Computed values

| crystal | space group | functional | computed energy gap [eV] |
|---|---|---|---|
| monoclinic Ca2MnVO6 | P21/m | DFT-HSE06 | 1.9 |